DFT results

Ag2CuPS4 in I-4
functional: r2SCAN
c_v at 298 K: 0.407 J g⁻¹ K⁻¹